DFT results

| formula | symmetry | theory | unit cell volume (16 atoms) [Å³] |
|---|---|---|---|
| TlHIBr | Ima2 | DFT (r2SCAN) | 502.8 |